Calculated properties

Compound	Symmetry	Theory	Result	lab value
Ti2CoIr9	P4/mmm	r2SCAN meta-GGA	energy above hull 27 meV/atom; cohesive energy 7.02 eV/atom; states at Fermi level 0.66 per eV per atom; unenhanced Sommerfeld coefficient 18.7 mJ/(mol K²); density 18.56 g/cm³; formation energy with spin-orbit coupling -0.503 eV/atom	-
Mg2Ni9P3	C2/c	r2SCAN meta-GGA	energy above hull 31 meV/atom; cohesive energy 4.43 eV/atom; states at Fermi level 0.54 per eV per atom; unenhanced Sommerfeld coefficient 17.9 mJ/(mol K²); density 6.96 g/cm³	-
Ti2W	I4/mmm	r2SCAN meta-GGA	energy above hull 97 meV/atom; cohesive energy 5.72 eV/atom; states at Fermi level 1.15 per eV per atom; unenhanced Sommerfeld coefficient 8.13 mJ/(mol K²); density 9.30 g/cm³; formation energy with spin-orbit coupling 0.071 eV/atom	-
epsilon carbide (Fe3C)	-	r2SCAN meta-GGA	energy above hull 149 meV/atom; cohesive energy 5.25 eV/atom; states at Fermi level 0.57 per eV per atom; unenhanced Sommerfeld coefficient 5.36 mJ/(mol K²); density 7.33 g/cm³	Fe3C (Pnma): Sommerfeld coefficient = 6.24 mJ/(mol K²); Fe3C (orthorhombic, Pnma): density = 7.67 g/cm³
AgSb3S6	P21/m	r2SCAN meta-GGA	energy above hull 92 meV/atom; cohesive energy 2.99 eV/atom; states at Fermi level 0.42 per eV per atom; unenhanced Sommerfeld coefficient 9.9 mJ/(mol K²); density 4.64 g/cm³; formation energy with spin-orbit coupling -0.157 eV/atom	-
CrP2Se6	R3	r²SCAN+rVV10	energy above hull 22 meV/atom; cohesive energy 3.29 eV/atom; states at Fermi level 0.47 per eV per atom; unenhanced Sommerfeld coefficient 9.99 mJ/(mol K²); density 4.47 g/cm³	-
SrPtGe	P-6m2	r2SCAN meta-GGA	energy above hull 85 meV/atom; cohesive energy 4.70 eV/atom; states at Fermi level 0.72 per eV per atom; unenhanced Sommerfeld coefficient 5.07 mJ/(mol K²); density 8.15 g/cm³; formation energy with spin-orbit coupling -0.892 eV/atom	-
SrMg4In15	P4/mmm	r2SCAN meta-GGA	energy above hull 40 meV/atom; cohesive energy 2.36 eV/atom; states at Fermi level 0.39 per eV per atom; unenhanced Sommerfeld coefficient 18.6 mJ/(mol K²); density 6.33 g/cm³	-
TiNb12Al3	Pmmm	r2SCAN meta-GGA	energy above hull 16 meV/atom; cohesive energy 5.98 eV/atom; states at Fermi level 1.17 per eV per atom; unenhanced Sommerfeld coefficient 44.0 mJ/(mol K²); density 7.36 g/cm³	-
Zr2PdSi2	C2/m	r2SCAN meta-GGA	energy above hull 34 meV/atom; cohesive energy 5.95 eV/atom; states at Fermi level 0.42 per eV per atom; unenhanced Sommerfeld coefficient 4.90 mJ/(mol K²); density 6.71 g/cm³	-
Hg2V3Br8	C2/m	r²SCAN+U+rVV10	energy above hull 159 meV/atom; states at Fermi level 0.33 per eV per atom; unenhanced Sommerfeld coefficient 10.1 mJ/(mol K²); density 4.68 g/cm³; formation energy with spin-orbit coupling -0.813 eV/atom	-
Sr2AlSnSe5	Cmc21	r²SCAN+rVV10	energy above hull 40 meV/atom; cohesive energy 4.19 eV/atom; states at Fermi level 0.28 per eV per atom; unenhanced Sommerfeld coefficient 5.85 mJ/(mol K²); density 4.97 g/cm³; formation energy with spin-orbit coupling -1.451 eV/atom	-
CaHfNi4Si4	P4/mmm	r2SCAN meta-GGA	energy above hull 15 meV/atom; cohesive energy 5.27 eV/atom; states at Fermi level 0.51 per eV per atom; unenhanced Sommerfeld coefficient 12.0 mJ/(mol K²); density 6.62 g/cm³; formation energy with spin-orbit coupling -0.698 eV/atom	-
MgRh2Zn2	P4/mbm	r2SCAN meta-GGA	energy above hull 46 meV/atom; cohesive energy 3.53 eV/atom; states at Fermi level 0.30 per eV per atom; unenhanced Sommerfeld coefficient 3.50 mJ/(mol K²); density 8.25 g/cm³	-
Ba4Au3Ge	Pmm2	r2SCAN meta-GGA	energy above hull 49 meV/atom; cohesive energy 3.51 eV/atom; states at Fermi level 0.60 per eV per atom; unenhanced Sommerfeld coefficient 11.36 mJ/(mol K²); density 7.48 g/cm³; formation energy with spin-orbit coupling -0.720 eV/atom	-
Zr2RhSi	Amm2	r2SCAN meta-GGA	energy above hull 82 meV/atom; cohesive energy 6.26 eV/atom; states at Fermi level 0.83 per eV per atom; unenhanced Sommerfeld coefficient 7.88 mJ/(mol K²); density 7.10 g/cm³	-